Crystal; Space group; Method; Result
W3Ag; P2/m; GGA-PBE; volume of the unit cell (8 atoms) 131.6 Å³
InGa4Sb5; Imm2; r2SCAN meta-GGA; "volume of the unit cell (20 atoms) 600.6 Å³; volume per atom 30.03 Å³"
Sc4Bi3Te; Cmmm; r2SCAN+rVV10; volume of the unit cell (Z = 2) 421.8 Å³
ZrCu2Cd; Fm-3m; r2SCAN meta-GGA; "volume of the unit cell 256.2 Å³; number of formula units Z 4"
ScRuCo2C; P4/mmm; optB88-vdW; "volume of the unit cell (5 atoms) 59.59 Å³; volume per atom 11.92 Å³"
IrCuAl2; P63mc; HSE06 hybrid DFT; "volume of the unit cell (8 atoms) 116.8 Å³; volume per atom 14.61 Å³"
LiNi2Al3; P-3m1; GGA-PBE; "volume of the unit cell 74.88 Å³; number of formula units Z 1"
CaLa4HgSe8; I-4; GGA-PBE; "volume of the unit cell (28 atoms) 751.2 Å³; volume per atom 26.83 Å³"
Pd3PtTe8; C2/m; r2SCAN+rVV10; "volume of the unit cell 589.7 Å³; number of formula units Z 2"
Ti2Al2WRu3; P4mm; HSE06 hybrid DFT; "volume of the unit cell (Z = 1) 113.9 Å³; volume per atom 14.23 Å³"
TaAsP; Cm; GGA-PBEsol; "volume of the unit cell (Z = 8) 399.7 Å³; volume per atom 16.66 Å³"
RhPtZnIn; Pmmm; r2SCAN meta-GGA; volume of the unit cell (Z = 1) 61.67 Å³
PbCuAsO4; P2/c; r2SCAN+U+rVV10; "volume of the unit cell (14 atoms) 223.0 Å³; volume per atom 15.93 Å³"
HgSnAs2; I-42d; DFT-LDA; volume of the unit cell (16 atoms) 437.2 Å³
EuAgSeF; P4/nmm; GGA-PBEsol; "volume of the unit cell 149.8 Å³; number of atoms in the cell 8; volume per atom 18.73 Å³"
RhCuAl2; C2/m; PET-OMat-S (machine-learned potential); "volume of the unit cell 111.5 Å³; number of formula units Z 2"
Mg4Ta2Pd3Ir3; P4/mmm; rev-vdW-DF2; "volume of the unit cell 187.0 Å³; number of atoms in the cell 12; volume per atom 15.58 Å³"
ZrSnPtSe5S; Cm; rev-vdW-DF2; "volume of the unit cell 421.0 Å³; number of formula units Z 2"
Sc3Co2Ga; P4/mmm; GGA-PBEsol; "volume of the unit cell (6 atoms) 94.91 Å³; volume per atom 15.82 Å³"
CaPdBr5; C2/c; GGA-PBEsol; "volume of the unit cell 819.0 Å³; number of atoms in the cell 28"
Y2AgHgGa4Al2; C222; r2SCAN+D3(BJ)-ATM; "volume of the unit cell 382.7 Å³; number of formula units Z 2"
CsV7Cr2Sn7Sb4; Cmmm; r2SCAN+rVV10; "volume of the unit cell 974.0 Å³; number of formula units Z 2; volume per atom 23.19 Å³"
Mo; -; r2SCAN meta-GGA; "volume of the unit cell 31.40 Å³; number of atoms in the cell 2"
Mg2TeO5; Cmcm; r2SCAN meta-GGA; "volume of the unit cell (Z = 4) 389.8 Å³; volume per atom 12.18 Å³"
BaRuCuGe2; I-4m2; HSE06 hybrid DFT; "volume of the unit cell 212.5 Å³; number of formula units Z 2"
Hf2CS2; I4/mmm; PBE+D3(BJ); "volume of the unit cell 197.0 Å³; number of atoms in the cell 10"
Li2FeAlO4; P2/m; r2SCAN+U; volume of the unit cell (8 atoms) 68.72 Å³
Ta4SnC2P; P-6m2; PET-MAD-S 1.6 (machine-learned potential); "volume of the unit cell 117.5 Å³; number of formula units Z 1"
Sn3N4; I-43d; r2SCAN meta-GGA; "volume of the unit cell 415.8 Å³; number of atoms in the cell 28"
D03 YMg3; Fm-3m; r2SCAN meta-GGA; "volume of the unit cell 391.0 Å³; number of atoms in the cell 16; volume per atom 24.44 Å³"
Fe2CoMn3; P2/m; MEAM (force field); "volume of the unit cell 71.19 Å³; number of atoms in the cell 6"
Bi3ReO8; I213; r2SCAN meta-GGA; "volume of the unit cell 1553 Å³; number of formula units Z 8"